According to HSE06 hybrid DFT, YV2Ge2 (space group I4/mmm) has a bulk modulus of 135 GPa.

According to r2SCAN meta-GGA, Bi4Nb10WTcO36 (space group P-1) has a bulk modulus of 101 GPa.

At the r2SCAN meta-GGA level, GaBiAsO₆ (space group P3̄1c, no. 163) shows a bulk modulus of 167 GPa.

According to r2SCAN meta-GGA, RuNiBa₂O₆ (space group P3̄m1, no. 164) has a bulk modulus of 133 GPa.

According to PET-OMAD-S (machine-learned potential), TiNb₂SiC₄ (space group P3m1, no. 156) has a bulk modulus of 186 GPa.

At the r2SCAN+rVV10 level, PtK₂Se₂ (space group Immm, no. 71) shows a bulk modulus of 36 GPa.

According to r2SCAN meta-GGA, β-barium orthotitanate has a bulk modulus of 70 GPa.

At the r2SCAN meta-GGA level, SrBaCsO₆I (space group R3, no. 146) shows a bulk modulus of 53 GPa.

At the r2SCAN meta-GGA level, ZrVP (space group P4/nmm) shows a bulk modulus of 183 GPa.

According to r2SCAN meta-GGA, GaRbSi₃O₈ (space group P1̄, no. 2) has a bulk modulus of 56 GPa.

According to HSE06 hybrid DFT, MgMnNi4Au2N2 (space group I4/mmm) (remark: not the ground state; doubtful) has a bulk modulus of 153 GPa.

At the r2SCAN meta-GGA level, orthorhombic perovskite yttrium scandate shows a bulk modulus of 178 GPa.

At the r2SCAN meta-GGA level, Cu3O4 (space group Ibam) shows a bulk modulus of 90 GPa.

According to r2SCAN+U+rVV10, chromium pentafluoride (CrF₅) (space group P2₁, no. 4) has a bulk modulus of 15 GPa.

According to DFT (PBEsol), Tl₃Au₃Ba (space group Pmmn, no. 59) has a bulk modulus of 56 GPa.

According to r2SCAN+rVV10, LuSI (space group Pmmn, no. 59) has a bulk modulus of 24 GPa.